AgBiP2Se6 (R-3) was studied in DFT (PBE), where its cell volume (hexagonal axes, Z = 6) equals 1787 Å³.
ordered NbGe0.75Sn0.25 (Pm) was studied in DFT-LDA, where its unit cell volume (8 atoms) equals 148.5 Å³.